[r2SCAN] Ca₂Cu₃Si (P6₃/mmc): reflectance (450 nm) = 55 %, reflectance (550 nm) = 49 %, reflectance (633 nm) = 50 %, reflectance (650 nm) = 53 %
[r2SCAN] YRhCu2 (I4/mmm): reflectance (450 nm) = 47 %, reflectance (550 nm) = 48 %, reflectance (633 nm) = 52 %, reflectance (650 nm) = 52 %
[r²SCAN+rVV10] AsLaTe (P4/nmm): reflectance (450 nm) = 26 %, reflectance (550 nm) = 20 %, reflectance (633 nm) = 41 %, reflectance (650 nm) = 43 %
[r2SCAN] Ge₄La₃Mg₂ (C2/m): reflectance (450 nm) = 52 %, reflectance (550 nm) = 49 %, reflectance (633 nm) = 49 %, reflectance (650 nm) = 48 %
[r2SCAN] Ge₂Pt₂RhY (P3̄m1): reflectance (450 nm) = 51 %, reflectance (550 nm) = 49 %, reflectance (633 nm) = 57 %, reflectance (650 nm) = 59 %
[r2SCAN] BiMg₄Sn (C2/m): reflectance (450 nm) = 53 %, reflectance (550 nm) = 44 %, reflectance (633 nm) = 41 %, reflectance (650 nm) = 41 %
[r2SCAN] VRu2Ir (P1): reflectance (450 nm) = 69 %, reflectance (550 nm) = 67 %, reflectance (633 nm) = 65 %, reflectance (650 nm) = 65 %
[r2SCAN] Ga₂Y₃Zn₉ (Immm): reflectance (450 nm) = 55 %, reflectance (550 nm) = 57 %, reflectance (633 nm) = 61 %, reflectance (650 nm) = 62 %
[r2SCAN] C₂ZnZr₃ (P6₃/mmc): reflectance (450 nm) = 43 %, reflectance (550 nm) = 35 %, reflectance (633 nm) = 36 %, reflectance (650 nm) = 40 %
[r2SCAN] AlPd₅Si (P4/mmm): reflectance (450 nm) = 61 %, reflectance (550 nm) = 64 %, reflectance (633 nm) = 62 %, reflectance (650 nm) = 61 %
[r2SCAN] Ag₃Al₂Ga₂ (C2/m): reflectance (450 nm) = 70 %, reflectance (550 nm) = 66 %, reflectance (633 nm) = 64 %, reflectance (650 nm) = 64 %
[r2SCAN] AgCuIn₂Pd₂Zr₂ (P4̄m2): reflectance (450 nm) = 38 %, reflectance (550 nm) = 39 %, reflectance (633 nm) = 47 %, reflectance (650 nm) = 49 %